Computed values

When PdSnS (Pca21) is calculated with DFT (r2SCAN), the me*[001] is 0.16 mₑ, the effective electron mass in the a direction is 0.19 mₑ and the electron effective mass along the b axis is 0.26 mₑ.
We ran DFT (r2SCAN) on CaPuV2O8 (I-4m2) and found that its effective mass of conduction electrons within the a–b plane is 14 mₑ and its me*[001] is 19 mₑ.
We ran DFT (r2SCAN) on SrCuScSeS2 (Cmcm) and found that its effective electron mass in the a direction is 0.47 mₑ, its me*[001] is 1.6 mₑ and its electron effective mass along the b axis is 1.8 mₑ.
When ZnRhF7 (Imma) is calculated with DFT (r2SCAN), the electron effective mass along the b axis is 48 mₑ.
We ran r2SCAN+rVV10 on C36H24N6O8S4Zn2 (P-1) and found that its electron effective mass at 4° from the b axis is 3.4 mₑ and its electron effective mass at 5° from c* is 20 mₑ.
When Mg3Ga2Br8 (C2/m) is calculated with r2SCAN+rVV10, the electron m* at 22° relative to [101] is 0.41 mₑ, the electron effective mass along the b axis is 0.67 mₑ and the electron m* at 21° relative to [10−1] is 1.2 mₑ.
When BaAg2Cl8 (I422) is calculated with r2SCAN+rVV10, the effective mass of conduction electrons within the a–b plane is 1.4 mₑ and the me*[001] is 0.60 mₑ.
We ran DFT (r2SCAN) on CaAc2H8 (Immm) and found that its me*[001] is 0.54 mₑ, its effective electron mass in the a direction is 0.76 mₑ and its electron effective mass along the b axis is 0.90 mₑ.
We ran DFT (r2SCAN) on BaRhNbO6 (C2) and found that its me*[001] is 9.3 mₑ.
We ran r2SCAN+U+rVV10 on Cs2LiMnCl6 (C2/m) and found that its electron effective mass along the b axis is 1.5 mₑ, its electron m* at 3° relative to the a axis is 17 mₑ and its electron effective mass at 3° from c* is 24 mₑ.
We ran DFT (r2SCAN) on CuCrTiS4 (Pnma) and found that its electron effective mass along the b axis is 2.8 mₑ, its effective electron mass in the a direction is 3.0 mₑ and its me*[001] is 3.0 mₑ.
When Sr3Al3Ge2SbO14 (P321) is calculated with DFT (r2SCAN), the effective mass of conduction electrons within the a–b plane is 0.45 mₑ and the me*[001] is 0.44 mₑ.
When CrNb2O6 (C2/m) is calculated with r2SCAN+U, the electron effective mass along the b axis is 1.4 mₑ, the electron effective mass at 13° from the normal to the bc plane is 4.2 mₑ and the effective mass of electrons at an angle of 13° to the crystallographic c axis is 8.8 mₑ.
When rhombohedral NaN3 is calculated with DFT (r2SCAN), the effective mass of conduction electrons within the a–b plane is 1.8 mₑ and the me*[001] is 1.2 mₑ.
When CsYAs2S7 (C2) is calculated with r2SCAN+rVV10, the electron effective mass at 8° from the normal to the bc plane is 0.36 mₑ, the electron effective mass along the b axis is 0.50 mₑ and the effective mass of electrons at an angle of 8° to the crystallographic c axis is 2.8 mₑ.
We ran r2SCAN+rVV10 on CsRbB2Br8 (P-3) and found that its effective mass of conduction electrons within the a–b plane is 0.51 mₑ and its me*[001] is 0.58 mₑ.
We ran r2SCAN+rVV10 on RbK3Au2As2 (Pm) and found that its electron effective mass along the b axis is 0.16 mₑ, its electron m* at 9° relative to [10−1] is 0.64 mₑ and its electron m* at 7° relative to [101] is 0.85 mₑ.
We ran r2SCAN+rVV10 on C38H20N4O2 (P-1) and found that its electron m* at 6° relative to the a axis is 2.8 mₑ, its electron effective mass at 7° from the normal to the ac plane is 7.2 mₑ and its effective mass of electrons at an angle of 13° to the crystallographic c axis is 20 mₑ.
When Co2V3W(PO4)6 (P1) is calculated with r2SCAN+U, the electron effective mass at 7° from the b axis is 29 mₑ.
When Rb2KAgCl4 (Cmcm) is calculated with r2SCAN+rVV10, the effective electron mass in the a direction is 0.42 mₑ, the me*[001] is 0.62 mₑ and the electron effective mass along the b axis is 0.63 mₑ.
We ran r2SCAN+rVV10 on C16H14N2O4Pb (C2/c) and found that its electron m* at 17° relative to [10−1] is 3.4 mₑ and its electron m* at 9° relative to [101] is 4.8 mₑ.
When Tl2H2Te (R-3m) is calculated with r2SCAN+rVV10, the effective mass of conduction electrons within the a–b plane is 0.23 mₑ and the me*[001] is 0.35 mₑ.
We ran r2SCAN+rVV10 on Tl2MnSnSe4 (I-42m) and found that its effective mass of conduction electrons within the a–b plane is 0.41 mₑ and its me*[001] is 0.48 mₑ.
We ran DFT (r2SCAN) on BiMgO2F (P4mm) and found that its effective mass of conduction electrons within the a–b plane is 0.34 mₑ and its me*[001] is 0.52 mₑ.